HSE06 hybrid DFT predicts that K2Ni2ZrS4 (space group P-1) has a maximum magnitude of the atomic-sphere moment μ(Ni) of 0.94 Bohr magnetons.

r2SCAN+rVV10 predicts that ZnSn2Sb2 (space group C2/m) has a net spin moment of 0.00 μB per atom.

r2SCAN meta-GGA predicts that the (1 0 2) face of Ca5InZn2 (space group I4/mcm) (CaZn termination above Ca) has an azimuthally averaged tensile surface stress of 0.2 N/m.

r2SCAN meta-GGA predicts that monoclinic BaCO3 (space group P21/m) has a r2SCAN gap without SOC of 5.01 eV.

r2SCAN + spin-orbit coupling gives AlCCrMn (space group P-3m1) a chromium orbital moment m_orb for S ∥ c of 0.002 Bohr magnetons and a m_orb(Cr) for M ∥ a of 0.001 Bohr magnetons.

HSE06 hybrid DFT predicts that the (100) surface of Zr8Cu (space group I4/mmm) (18.9 Å film) has a work function Φ of 3.36 eV.

r2SCAN+rVV10 gives Mg2CoZn2Cd (space group C2/m) a cell volume per atom of 16.5 Å³ per atom.

r2SCAN meta-GGA predicts that F4Rb2Sr (space group Pbca) has a shortest Sr–F distance of 2.39 Å and a shortest Rb–F distance of 2.70 Å.

r2SCAN+rVV10 gives the (01-12) face of CuF6Ta (space group R-3) a surface energy per unit area of 0.24 J m⁻².

r2SCAN+U gives BaFeF5 (space group P21/c) (at 300 K) a median free path of the heat carriers of 12 nm, a median v_g (heat carriers) of 2.0 km s⁻¹ and a median relaxation time τ of the heat carriers of 5.4 ps.

r2SCAN+rVV10 gives C38H22Br2N2O6Zn (space group P-1) an energy above hull (E_hull) of 263 meV/atom, an E_coh of 5.42 eV/atom and a density ρ of 1.85 g/cm3.

DFT (PBEsol) gives Co8W (space group I4/mmm) a lowest zone-centre optic mode frequency (negative when imaginary) of 138.7 1/cm.

r2SCAN+rVV10 predicts that P63/m Si3N4(10-10) on I-42d ZnSnP2(110) has a work of separation of 1.60 J m⁻², a shortest interatomic distance across the interface of 1.69 Å and an interface dipole of -0.363 eV.

r2SCAN meta-GGA gives Hf2N4Ta (space group Fd-3m) a density of states at the Fermi energy of 0.39 per eV per atom.

r2SCAN meta-GGA predicts that Ge4Pd4Pt5 (space group I4/m) has a CIELAB lightness L* of 76, an a* of 2, a b* of 2 and a CIELAB chroma C* of 3.

r2SCAN + spin-orbit coupling predicts that BrO4Y3 (space group Cmcm) has a VB spin splitting of 0.00 meV, a linear spin-splitting coefficient for holes of 0.00 eV Å, a spin-orbit-induced spin splitting in the conduction band of 0.00 meV and a spin-splitting strength α in the conduction band of 0.00 eV Å.

HSE06 hybrid DFT predicts that N incorporated on the O sublattice (N(O)) in In2O7Ti2 (space group C2/m) (Wyckoff position 4i (0.43, 0, 0.73)) has a (3+/2+) level relative to the valence band maximum of 1.48 eV, a (3+/2+) level's depth below the conduction band minimum of 3.38 eV, a (0/−) level relative to the valence band maximum of 2.10 eV and a (0/−) level's depth below the conduction band minimum of 2.76 eV.

r2SCAN meta-GGA gives a B–S defect pair (B(Si)–S(Si)) in diamond cubic silicon (space group Fd-3m) a lowest obtained energy ΔE_min at 3.85 Å defect spacing and charge +1, measured from the closest-pair configuration of 0.00 eV, a lowest obtained energy ΔE_min at 4.52 Å defect spacing and charge +1, measured from the closest-pair configuration of 0.13 eV and a lowest obtained energy ΔE_min at 5.45 Å defect spacing and charge +1, measured from the closest-pair configuration of 0.22 eV.

r2SCAN+U predicts that h-lithium manganese borate has an electron effective mass of 0.52 m_e.

r2SCAN meta-GGA gives Ir5Pt3 (space group P4/mmm) a lowest zone-centre optic mode frequency (negative when imaginary) of 49.25 1/cm.

r2SCAN+U and HSE06 gives CoSnF4 (space group P-1) a high-frequency dielectric constant of 3.05, a phonon contribution to the static permittivity of 17.3, an optical refractive index of 1.75, an optical anisotropy Δn of 0.091, a sub-gap reflectivity R of 0.074 and an electronic polarizability α_e of 8.03 Å³ per formula unit.

r2SCAN+rVV10 gives Br3INb2O2 (space group P1) (ε = +3% along [010], all other strain components zero) a computed E_g of 1.00 eV.

HSE06 hybrid DFT predicts that O4PdRb4 (space group C2/m) has a maximum magnitude of the atomic-sphere moment μ(Pd) of 0.67 Bohr magnetons and a maximum magnitude of the atomic-sphere moment μ(O) of 0.34 Bohr magnetons.

r2SCAN meta-GGA predicts that AuBe12 (space group I4/mmm) has a free-carrier plasma frequency of 4.65 eV, an RMS Fermi velocity of 5.67 ×10⁵ m/s, a bulk resistivity × electron mean free path of 14.0 ×10⁻¹⁶ Ω m², a minimum unscreened plasma frequency of 4.37 eV, a largest principal plasma frequency of 5.16 eV and a resistivity–mean free path product along the best axis of 11.9 ×10⁻¹⁶ Ω m².

AM05 gives hexagonal lithium peroxide ((10-10) in-plane biaxial strain of -4.5%) an electron effective mass of 1.03 m_e.

DFT (PBEsol) gives InAl5As3Bi3 (space group P3m1) (on the lattice of InAl5As3Sb3) a G_VRH of 26.16 GPa, an E_Hill of 68.91 GPa, an elastic modulus C11 of 101.9 GPa, an elastic modulus C12 of 46.98 GPa, an elastic modulus C13 of 38.39 GPa and an elastic modulus C33 of 113.2 GPa.

r2SCAN meta-GGA gives Ga2ScZr (space group Amm2) a ΔH_f of -0.69 eV/atom.

optPBE-vdW predicts that B incorporated on the N sublattice (B(N)) (site 2 of 4) in CN4NbW4 (space group P3m1) (1/16 substitution) has a density of states N(E) averaged over approximately E_F ± 0.4 eV of 0.371 states/eV per atom.

r2SCAN meta-GGA gives RhSc8Sn2 (space group Immm) a J_s of 0.25 T and a spin polarization at the Fermi level of 14 %.

DFT-LDA gives fcc iridium (space group Fm-3m) a net spin moment of 0.00 μB per atom.

r2SCAN + spin-orbit coupling predicts that barium orthogermanate (space group P21/m) has a VB spin splitting of 0.00 meV, a linear spin-splitting coefficient for holes of 0.00 eV Å, a spin-orbit-induced spin splitting in the conduction band of 0.00 meV and a spin-splitting strength α in the conduction band of 0.00 eV Å.

r2SCAN+rVV10 predicts that Cl4F2NbRb2 (space group C2/m) has an EFG tensor eigenvalue V_zz for Rb of -0.47 ×10²¹ V/m², a η of the EFG at Rb of 0.51, a magnitude of e²qQ/h at the Rb site of 1.52 MHz, a highest Rb NQR frequency of 0.790 MHz, an EFG tensor eigenvalue V_zz for Nb of -2.51 ×10²¹ V/m² and a η of the EFG at Nb of 0.15.